At the LDA level, orthorhombic Ir₂RbCs₃Cl₂Br₁₀ (Pmm2) (remark: doubtful: the smearing may have much effect on the result; another spin order may be lower) shows a magnetic moment of 0.90 μB per formula unit.
According to r2SCAN+U, CaScCr2O8 (I-4m2) has a total spin moment of 1.00 μB/formula unit.